r2SCAN meta-GGA predicts that SnWMo2O8 (space group Cm) has a volume of the conventional unit cell of 271.4 Å³ and a number of formula units Z of 2.
r2SCAN meta-GGA predicts that Sr2OPo (space group P4/nmm) has a volume of the conventional unit cell (Z = 2) of 226.0 Å³ and a volume per atom of 28.25 Å³.
vdW-DF2 predicts that β-NbPt3 has a volume of the conventional unit cell of 278.7 Å³, a number of atoms in the cell of 16 and a volume per atom of 17.42 Å³.
r2SCAN+U gives PuSb4O12 (space group Im-3) a volume of the conventional unit cell of 440.3 Å³ and a number of formula units Z of 2.
r2SCAN meta-GGA predicts that CuScOS (space group P4/nmm) has a volume of the conventional unit cell of 108.6 Å³, a number of formula units Z of 2 and a volume per atom of 13.58 Å³.
r2SCAN meta-GGA gives Mg2Rh4GaGe (space group P4/mmm) a volume of the conventional unit cell (Z = 1) of 110.6 Å³.
DFT (PBE) predicts that RuCuAl (space group F-43m) has a volume of the conventional unit cell of 183.0 Å³ and a number of atoms in the cell of 12.
HSE06 hybrid DFT gives CuSb2 (space group Pnnm) a volume of the conventional unit cell of 138.4 Å³, a number of atoms in the cell of 6 and a volume per atom of 23.06 Å³.
DFT (PBEsol) predicts that Ta2MnRu (space group P4/mmm) has a volume of the conventional unit cell (Z = 1) of 58.48 Å³.
r2SCAN meta-GGA predicts that SrCaPd2Al4 (space group Amm2) has a volume of the conventional unit cell (16 atoms) of 341.9 Å³.
MACE-MPA-0 (machine-learned potential) predicts that Ba2SrHf2TiO9 (space group Cmmm) has a volume of the conventional unit cell of 420.9 Å³, a number of formula units Z of 2 and a volume per atom of 14.03 Å³.
HSE06 hybrid DFT gives Sr4SbAsBr2 (space group I-4m2) a volume of the conventional unit cell (Z = 2) of 560.6 Å³ and a volume per atom of 35.04 Å³.
SevenNet-0+D3(BJ) (machine-learned potential) gives LiScO2 (space group I41/amd) a volume of the conventional unit cell of 160.0 Å³, a number of atoms in the cell of 16 and a volume per atom of 10.00 Å³.
r2SCAN meta-GGA gives V11Ni (space group Immm) a volume of the conventional unit cell of 310.8 Å³ and a number of atoms in the cell of 24.
DFT (PBEsol) gives calcite-type GaBO3 (space group R-3c) a volume of the conventional unit cell (hexagonal axes) of 258.1 Å³, a number of atoms in the cell of 30 and a volume per atom of 8.602 Å³.
r2SCAN+rVV10 gives SrGa2BiAs (space group P21/m) a volume of the conventional unit cell of 274.1 Å³ and a number of formula units Z of 2.
r2SCAN meta-GGA gives AgAuS (space group P21/m) a volume of the conventional unit cell (6 atoms) of 137.2 Å³.
r2SCAN+rVV10 predicts that Tl3BSe2S (space group P21/m) has a volume of the conventional unit cell of 370.2 Å³ and a number of formula units Z of 2.
DFT (PBEsol) gives ZrIrPt2 (space group P4/mmm) a volume of the conventional unit cell (4 atoms) of 62.64 Å³.
r2SCAN+rVV10 predicts that Pd3Tl2Se2 (space group R-3m) has a volume of the conventional unit cell (hexagonal axes) of 434.3 Å³, a number of formula units Z of 3 and a volume per atom of 20.68 Å³.
rVV10 gives ScSI (space group Pmmn) (remark: it relaxed far from the starting structure) a volume of the conventional unit cell (Z = 2) of 178.1 Å³.
r2SCAN meta-GGA gives Bi5Fe7O18 (space group C2) a volume of the conventional unit cell (120 atoms) of 1727 Å³ and a volume per atom of 14.39 Å³.
BEEF-vdW predicts that Ti3W5 (space group I-4m2) has a volume of the conventional unit cell of 258.2 Å³ and a number of atoms in the cell of 16.
r2SCAN+U gives NiGeWO6 (space group Pbcn) a volume of the conventional unit cell of 361.8 Å³ and a number of atoms in the cell of 36.